Computed values

RuCo4Si10 in R-3m / PET-OMat-S (machine-learned potential) / cell volume V (hexagonal axes) 598.5 Å³ / number of formula units Z 3
cubic PbZrO3 in Pm-3m / GGA-PBEsol / cell volume V 70.64 Å³ / number of formula units Z 1
SrCoGaO6 in P-31c / PET-OMat-S (machine-learned potential) / cell volume V 239.8 Å³ / number of atoms in the cell 18
CoMnSb in I-4m2 / PET-OMat-S (machine-learned potential) (remark: not the ground state) / cell volume V (6 atoms) 98.30 Å³
ordered GeSe0.5Te0.5 in Cm / r2SCAN meta-GGA / cell volume V 206.6 Å³ / number of atoms in the cell 8 / volume per atom 25.83 Å³
Cs2Pb2I2Cl3Br in Amm2 / r2SCAN+SOC / cell volume V 803.5 Å³ / number of formula units Z 2
Hf4Ta3C7 in C2/m / GGA-PBEsol / cell volume V (Z = 2) 325.0 Å³ / volume per atom 11.61 Å³
ordered Ti2IrSi1.5Ge0.5 in Amm2 / r2SCAN meta-GGA / cell volume V 296.3 Å³ / number of atoms in the cell 20
CuHg2InSe4 in Cm / r2SCAN meta-GGA / cell volume V (16 atoms) 431.0 Å³ / volume per atom 26.94 Å³
Cs2Pt in P63/mmc / r2SCAN meta-GGA / cell volume V 228.2 Å³ / number of atoms in the cell 6 / volume per atom 38.03 Å³
SrCaZrTiO6 in P-421m / rigid-ion Morse (force field) / cell volume V 254.4 Å³ / number of formula units Z 2
HgMg3Te3Se in Pm / r2SCAN meta-GGA / cell volume V 258.5 Å³ / number of formula units Z 1
CaMnSi2O6 in C2/c / r2SCAN+U / cell volume V (40 atoms) 462.8 Å³
TiCu2Pd in P4/mmm / r2SCAN+rVV10 / cell volume V 54.20 Å³ / number of atoms in the cell 4
Tl2Cu(SO4)2·6H2O in P21/c / r2SCAN+U / cell volume V 675.8 Å³ / number of formula units Z 2
ordered InSe0.75S0.25 in P3m1 / MACE-MPA-0+D3(BJ) (machine-learned potential) / cell volume V 236.6 Å³ / number of atoms in the cell 8
HfTi2Cr2N5 in R-3m / r2SCAN meta-GGA (remark: not the ground state; doubtful) / cell volume V (hexagonal axes, Z = 3) 291.0 Å³ / volume per atom 9.701 Å³
Ni3Pd2 in R-3m / r2SCAN meta-GGA / cell volume V (hexagonal axes) 189.6 Å³ / number of atoms in the cell 15
pyrite-type PtP2 in Pa-3 / DFT-LDA / cell volume V (Z = 4) 182.1 Å³
ordered Al2Se0.5S2.5 in P1 / PBE0 / cell volume V (10 atoms) 227.2 Å³
YScAlN3 in P3m1 / PET-MAD-S 1.6 (machine-learned potential) / cell volume V 68.20 Å³ / number of formula units Z 1
Ni4Al3In in Im-3m / PET-OMat-S (machine-learned potential) / cell volume V 207.7 Å³ / number of formula units Z 2
Ti5C2S in P63mc / r2SCAN meta-GGA / cell volume V 215.8 Å³ / number of atoms in the cell 16
Hf5Pb in Cmmm / PET-MAD-S 1.6 (machine-learned potential) / cell volume V 267.4 Å³ / number of atoms in the cell 12
CsRbCu2TiSnO6 in P21/m / r2SCAN+rVV10 / cell volume V (Z = 2) 433.2 Å³
NaBaBO3 in C2/m / SevenNet-l3i5 (machine-learned potential) / cell volume V 338.1 Å³ / number of atoms in the cell 24
α-Fe2O3 in R-3c / r2SCAN+U / cell volume V (hexagonal axes) 304.2 Å³ / number of formula units Z 6 / volume per atom 10.14 Å³
NaRuO2 in Pnnm / MACE-MPA-0 (machine-learned potential) (remark: doubtful: it relaxed to a cell whose proportions differ from the given one's by over 8%) / cell volume V 97.07 Å³ / number of formula units Z 2
ScGa2 in Cmcm / PET-OMAD-S (machine-learned potential) / cell volume V 214.1 Å³ / number of atoms in the cell 12
AsTe in C2/m / SevenNet-0+D3(BJ) (machine-learned potential) / cell volume V 621.7 Å³ / number of formula units Z 12
RbK2Br3 in P1 / MS0 / cell volume V 462.7 Å³ / number of formula units Z 2 / volume per atom 38.56 Å³
Ca2Cu2NAs in P-6m2 / HSE06 hybrid DFT / cell volume V (6 atoms) 101.6 Å³